We ran PBEsol on AlGa₃Sb₄ (No. 215) (remark: without LO-TO splitting) and found that its top optical phonon is 313 cm-1.